KNa2TlBr4 in P2/m was studied in HSE06 hybrid DFT, where its avg. distance from Br to its 6 NNs equals 3.184 Å.